DFT results

| formula | space group | method | result |
|---|---|---|---|
| AgBiSnS3 | P21/m | r²SCAN+rVV10 | field gradient Vzz (Ag) -5.27 ×10²¹ V/m²; field gradient's asymmetry (Ag) 0.67; field gradient Vzz (Bi) 11.3 ×10²¹ V/m²; field gradient's asymmetry (Bi) 0.37; quadrupole coupling size (Bi) 115 MHz; highest NQR line (Bi) 19.0 MHz |
| monoclinic Li₃Zn(CO₃)(PO₄) | P2₁ | r²SCAN | field gradient Vzz (P) -1.33 ×10²¹ V/m²; field gradient's asymmetry (P) 0.32 |
| tetragonal TlAcF₄ | I4₁/amd | r²SCAN | field gradient Vzz (Tl) 3.49 ×10²¹ V/m²; field gradient's asymmetry (Tl) 0.00; field gradient Vzz (Ac) -2.48 ×10²¹ V/m²; field gradient's asymmetry (Ac) 0.00; field gradient Vzz (F) 1.35 ×10²¹ V/m²; field gradient's asymmetry (F) 0.28 |
| hexagonal Zr₃RhIrIn₃ | P6̄ | r²SCAN | field gradient Vzz (Zr) 9.16 ×10²¹ V/m²; field gradient's asymmetry (Zr) 0.21; quadrupole coupling size (Zr) 39.0 MHz; highest NQR line (Zr) 11.6 MHz; field gradient Vzz (Rh) 11.2 ×10²¹ V/m²; field gradient's asymmetry (Rh) 0.00 |
| Ba2Sr4Pd | P2/m | r²SCAN | field gradient Vzz (Ba) 4.87 ×10²¹ V/m²; field gradient's asymmetry (Ba) 0.80; quadrupole coupling size (Ba) 27.8 MHz; highest NQR line (Ba) 15.3 MHz; field gradient Vzz (Pd) 2.24 ×10²¹ V/m²; field gradient's asymmetry (Pd) 0.96 |
| hexagonal Nb₂Co₃Zn | P6₃/mmc | r²SCAN | field gradient Vzz (Nb) -3.13 ×10²¹ V/m²; field gradient's asymmetry (Nb) 0.00; quadrupole coupling size (Nb) 24.3 MHz; highest NQR line (Nb) 4.04 MHz; field gradient Vzz (Co) -1.44 ×10²¹ V/m²; field gradient's asymmetry (Co) 0.54 |
| orthorhombic Rb₂Ga₂O(OH)₆ | Aea2 | r²SCAN | field gradient Vzz (Rb) 4.61 ×10²¹ V/m²; field gradient's asymmetry (Rb) 0.84; quadrupole coupling size (Rb) 14.9 MHz; highest NQR line (Rb) 8.27 MHz; field gradient Vzz (Ga) -3.06 ×10²¹ V/m²; field gradient's asymmetry (Ga) 0.62 |
| Cs2Th(BO3)2 | R-3m | r²SCAN | field gradient Vzz (O) -5.95 ×10²¹ V/m²; field gradient's asymmetry (O) 0.75; quadrupole coupling size (O) 3.68 MHz; highest NQR line (O) 1.02 MHz |
| monoclinic RbAgHgBr₅ | C2/c | r²SCAN+rVV10 | field gradient Vzz (Rb) -2.93 ×10²¹ V/m²; field gradient's asymmetry (Rb) 0.89; quadrupole coupling size (Rb) 9.47 MHz; highest NQR line (Rb) 5.32 MHz |
| YRhCu4 | F-43m | r²SCAN | field gradient Vzz (Y) 0.00 ×10²¹ V/m²; field gradient Vzz (Rh) 0.00 ×10²¹ V/m²; field gradient Vzz (Cu) -1.61 ×10²¹ V/m²; field gradient's asymmetry (Cu) 0.00; quadrupole coupling size (Cu) 8.55 MHz; highest NQR line (Cu) 4.27 MHz |
| triclinic C₃H₁₀N₁₀O | P1̄ | r²SCAN+rVV10 | field gradient Vzz (O) -18.7 ×10²¹ V/m²; field gradient's asymmetry (O) 0.90; quadrupole coupling size (O) 11.6 MHz; highest NQR line (O) 3.12 MHz |
| monoclinic Tl₄SClF | P2₁/m | r²SCAN+rVV10 | field gradient Vzz (S) -1.66 ×10²¹ V/m²; field gradient's asymmetry (S) 0.80; quadrupole coupling size (S) 2.79 MHz; highest NQR line (S) 1.54 MHz; field gradient Vzz (Cl) -2.00 ×10²¹ V/m²; field gradient's asymmetry (Cl) 0.18 |
| trigonal RbKZrF₆ | P3̄1c | r²SCAN | field gradient Vzz (Rb) 2.98 ×10²¹ V/m²; field gradient's asymmetry (Rb) 0.00; quadrupole coupling size (Rb) 9.61 MHz; highest NQR line (Rb) 4.81 MHz; field gradient Vzz (K) 1.78 ×10²¹ V/m²; field gradient's asymmetry (K) 0.00 |
| monoclinic K₂Cu₂PuSe₄ | C2/m | r²SCAN+rVV10 | field gradient Vzz (K) -0.79 ×10²¹ V/m²; field gradient's asymmetry (K) 0.14; quadrupole coupling size (K) 1.15 MHz; highest NQR line (K) 0.578 MHz; field gradient Vzz (Cu) -0.90 ×10²¹ V/m²; field gradient's asymmetry (Cu) 0.84 |
| orthorhombic Sc₄GaSiO | Cmcm | r²SCAN | field gradient Vzz (Ga) -2.62 ×10²¹ V/m²; field gradient's asymmetry (Ga) 0.01; quadrupole coupling size (Ga) 10.8 MHz; highest NQR line (Ga) 5.42 MHz; field gradient Vzz (Si) -1.52 ×10²¹ V/m²; field gradient's asymmetry (Si) 0.04 |
| Fe3NiPd12 | P4/mmm | r²SCAN | field gradient Vzz (Ni) 6.40 ×10²¹ V/m²; field gradient's asymmetry (Ni) 0.00; quadrupole coupling size (Ni) 25.1 MHz; highest NQR line (Ni) 12.5 MHz |
| triclinic PuC₁₀O₂N₂H₁₀Cl₄ | P1̄ | r²SCAN+rVV10 | field gradient Vzz (N) 1.50 ×10²¹ V/m²; field gradient's asymmetry (N) 0.41; quadrupole coupling size (N) 0.743 MHz; highest NQR line (N) 0.633 MHz; field gradient Vzz (O) 2.38 ×10²¹ V/m²; field gradient's asymmetry (O) 0.09 |
| rhombohedral Cu₃Al₂ | R3̄m | r²SCAN | field gradient Vzz (Al) 0.23 ×10²¹ V/m²; field gradient's asymmetry (Al) 0.02; quadrupole coupling size (Al) 0.810 MHz; highest NQR line (Al) 0.243 MHz |
| SrMg5Au2 | Immm | r²SCAN | field gradient Vzz (Sr) 6.44 ×10²¹ V/m²; field gradient's asymmetry (Sr) 0.14; quadrupole coupling size (Sr) 47.5 MHz; highest NQR line (Sr) 7.90 MHz |
| monoclinic sodium orthoantimonate | P2/c | r²SCAN | field gradient Vzz (Sb) 8.72 ×10²¹ V/m²; field gradient's asymmetry (Sb) 0.50; quadrupole coupling size (Sb) 114 MHz; highest NQR line (Sb) 32.9 MHz |
| Pb2TeO5 | C2/c | r²SCAN | field gradient Vzz (Pb) 13.5 ×10²¹ V/m²; field gradient's asymmetry (Pb) 0.13; field gradient Vzz (Te) 20.1 ×10²¹ V/m²; field gradient's asymmetry (Te) 0.14 |
| tetragonal ZrNi₆Al | P4/mmm | r²SCAN | field gradient Vzz (Zr) 1.05 ×10²¹ V/m²; field gradient's asymmetry (Zr) 0.00; quadrupole coupling size (Zr) 4.46 MHz; highest NQR line (Zr) 1.34 MHz; field gradient Vzz (Al) -0.26 ×10²¹ V/m²; field gradient's asymmetry (Al) 0.00 |
| hexagonal MnPdP | P6̄2m | r²SCAN | field gradient Vzz (Mn) 3.11 ×10²¹ V/m²; field gradient's asymmetry (Mn) 0.26; quadrupole coupling size (Mn) 24.8 MHz; highest NQR line (Mn) 7.35 MHz |
| rhombohedral Na₂TlFeF₆ | R3 | r²SCAN+U | field gradient Vzz (Tl) 9.99 ×10²¹ V/m²; field gradient's asymmetry (Tl) 0.00; field gradient Vzz (Fe) 0.36 ×10²¹ V/m²; field gradient's asymmetry (Fe) 0.00 |
| trigonal Ba₃InRu₂O₉ | P3̄m1 | r²SCAN | field gradient Vzz (In) -0.77 ×10²¹ V/m²; field gradient's asymmetry (In) 0.00; quadrupole coupling size (In) 14.3 MHz; highest NQR line (In) 2.39 MHz |
| monoclinic Cu₅Zn₂ | C2/c | r²SCAN | field gradient Vzz (Zn) -0.84 ×10²¹ V/m²; field gradient's asymmetry (Zn) 0.40; quadrupole coupling size (Zn) 2.47 MHz; highest NQR line (Zn) 0.718 MHz |
| BaRuRhAs2 | I-4m2 | r²SCAN | field gradient Vzz (Ba) -9.63 ×10²¹ V/m²; field gradient's asymmetry (Ba) 0.00; quadrupole coupling size (Ba) 54.9 MHz; highest NQR line (Ba) 27.5 MHz; field gradient Vzz (Ru) 0.59 ×10²¹ V/m²; field gradient's asymmetry (Ru) 0.00 |
| orthorhombic YbRhO₃ | Cmcm | r²SCAN | field gradient Vzz (Rh) -8.79 ×10²¹ V/m²; field gradient's asymmetry (Rh) 0.25 |
| In5Al | I4/mcm | r²SCAN | field gradient Vzz (Al) 1.05 ×10²¹ V/m²; field gradient's asymmetry (Al) 0.00; quadrupole coupling size (Al) 3.73 MHz; highest NQR line (Al) 1.12 MHz |
| Rb2TlNpO6 | I4/mmm | r²SCAN | field gradient Vzz (Np) -31.3 ×10²¹ V/m²; field gradient's asymmetry (Np) 0.00 |
| rhombohedral Rb₃Ce₃MgSe₈ | R3̄m | r²SCAN+rVV10 | field gradient Vzz (Rb) -4.95 ×10²¹ V/m²; field gradient's asymmetry (Rb) 0.51; quadrupole coupling size (Rb) 16.0 MHz; highest NQR line (Rb) 8.33 MHz; field gradient Vzz (Mg) 0.10 ×10²¹ V/m²; field gradient's asymmetry (Mg) 0.00 |
| triclinic AgCu₂MgO₂(SeO₄)₂ | P1 | r²SCAN+U | field gradient Vzz (Ag) -9.32 ×10²¹ V/m²; field gradient's asymmetry (Ag) 0.59; field gradient Vzz (Mg) -2.06 ×10²¹ V/m²; field gradient's asymmetry (Mg) 0.35; quadrupole coupling size (Mg) 9.90 MHz; highest NQR line (Mg) 2.90 MHz |